## LaAu₅S₄ (P1̄, triclinic)
r2SCAN results
single-crystal elastic constant C24: -7.8 GPa
single-crystal elastic constant C25: 8.6 GPa
single-crystal elastic constant C26: -15.2 GPa
single-crystal elastic constant C34: -0.6 GPa
single-crystal elastic constant C35: 6.4 GPa
single-crystal elastic constant C36: -3.3 GPa

## Y3AuGe3 (C2/m)
r2SCAN results
single-crystal elastic constant C44: 70.1 GPa
single-crystal elastic constant C55: 46.2 GPa
single-crystal elastic constant C66: 55.1 GPa
single-crystal elastic constant C15: -2.6 GPa
single-crystal elastic constant C25: 9.5 GPa
single-crystal elastic constant C35: 6.3 GPa

## C₁₄H₁₅BrO (P2₁, monoclinic)
r2SCAN+rVV10 results
single-crystal elastic constant C46: -0.4 GPa

## Sc₃TeSe₂ (Immm, orthorhombic)
r2SCAN results
single-crystal elastic constant C44: 24.2 GPa
single-crystal elastic constant C55: 79.0 GPa
single-crystal elastic constant C66: 23.3 GPa